With PBEsol+D3(BJ), we obtain for gray As (R-3m) (+1.2% biaxial strain in the (0001) plane) a softest optical mode frequency at q = 0 (negative if unstable) of 141.7 cm^-1.

Calculations on CaPdTeO6 (P-31c) with r2SCAN shifted to the HSE06 gap yield a direct absorption onset at α = 1 μm⁻¹ of 3.66 eV, a calculated absorption threshold measured from the band-gap energy of 0.06 eV, a direct absorption onset at α = 10 μm⁻¹ of 3.83 eV, an α at 589 nm (direct transitions only) of 0.00 per μm and an ideal solar cell efficiency for a 0.5 μm thick absorber with direct absorption only of 0.7 %.

With DFT-HSE06, we obtain for the (10-10) CrGaCu2O4 surface (P-3m1) (terminated by CuO2 over GaCr, from the bulk band edges) a surface ionisation energy of 5.94 eV.

Calculations on Pt2AuHg3 (P4/mmm) (at 3 GPa) with DFT-PBEsol yield a softest optical mode frequency at q = 0 (negative if unstable) of 33.98 cm^-1.

With HISS, we obtain for Sr2TiGeO6 (Fm-3m) a softest optical mode frequency at q = 0 (negative if unstable) of 103.2 cm^-1.

Calculations on Al3BC3 (P6_3/mmc) with DFT-r2SCAN yield a ρ of 2.67 g/cc, a signed distance to the hull of all other phases (positive above) of 6 meV atom⁻¹ and an energy of cohesion of 5.90 eV atom⁻¹. Experimentally, Al3BC3 (phase not stated) has a density of 2.58 g/cm³ (ceramic).

Calculations on Al_{Ga}-Ga_{i} in beta-Ga2O3 with PBE0 yield a transition level (1+/3+) above E_v of 4.02 eV.

With r2SCAN and r2SCAN+rVV10, we obtain for MoO2Cl2·H2O (Pmn2_1) a largest linear electro-optic coefficient of 1.48 pm/V, a (n³r)_max of 8.83 pm/V and a maximum n³r/ε with ε along the applied field of 1.70 pm/V.